| Formula | Symmetry | System | Theory | Remark | Result |
|---|---|---|---|---|---|
| β1-AlCu3 | - | (111)-plane biaxial strain: +2%, cell clamped out of plane | PET-OMat-S (machine-learned potential) | - | lowest optical phonon frequency at Γ (imaginary shown as negative) 134.9 cm-1 |
| Mn3Si | Pm-3n | constrained to the Mo3Si lattice | HSE | doubtful | lowest optical phonon frequency at Γ (imaginary shown as negative) 80.41 cm-1 |
| 1T-ZrTe2 | - | +3% [1-100] uniaxial strain | r2SCAN+D3(BJ) | - | lowest optical phonon frequency at Γ (imaginary shown as negative) 103.9 cm-1 |
| Li4Cs2Br5Cl | I-42m | at a pressure of 1.5 GPa | r²SCAN | - | lowest optical phonon frequency at Γ (imaginary shown as negative) 55.66 cm-1 |
| Cd3S2Te | Imm2 | - | GGA-PBEsol | - | lowest optical phonon frequency at Γ (imaginary shown as negative) 39.73 cm-1; average lattice thermal conductivity at 300 K 5.303 W/mK; direction-averaged lattice contribution to the thermal conductivity at 300 K with every element isotopically pure 5.409 W/mK |
| Y2Fe4SnSi3 | Amm2 | - | r²SCAN | - | lowest optical phonon frequency at Γ (imaginary shown as negative) 107.5 cm-1 |
| SnPtZn | F-43m | - | MACE-MPA-0 (machine-learned potential) | - | lowest optical phonon frequency at Γ (imaginary shown as negative) 122.5 cm-1 |
| full-Heusler GaCo2Ti | - | (001) in-plane biaxial strain of +4.5% | SevenNet-l3i5 (machine-learned potential) | - | lowest optical phonon frequency at Γ (imaginary shown as negative) 125.2 cm-1 |
| PdHfHg | P4/nmm | constrained to the MgHfPd lattice | r²SCAN | - | lowest optical phonon frequency at Γ (imaginary shown as negative) 55.96 cm-1 |
| Hg5S2Te3 | Imm2 | - | Stillinger-Weber (force field) | - | lowest optical phonon frequency at Γ (imaginary shown as negative) 34.34 cm-1 |
| hexagonal Co3N | - | - | PET-OMat-S (machine-learned potential) | - | lowest optical phonon frequency at Γ (imaginary shown as negative) 135.9 cm-1 |
| CdZr2 | P63/mmc | constrained to the Zr2In lattice | r²SCAN | doubtful | lowest optical phonon frequency at Γ (imaginary shown as negative) -93.92 cm-1 |